Formula  Symmetry  Functional  Result
orthorhombic LaTiO₃  -  r2SCAN+U  magnetic moment 0.00 μB/formula unit
Sc₃ZrN₄  Pm-3m, cubic  DFT-r2SCAN  net magnetic moment 0.00 μB per formula unit
CaZr₂Pd₉  P4/mmm, tetragonal  DFT-r2SCAN  magnetic moment per formula unit 0.00 μB
EuRu₂  Fd-3m, cubic  DFT-r2SCAN  total magnetic moment per formula unit 4.77 Bohr magnetons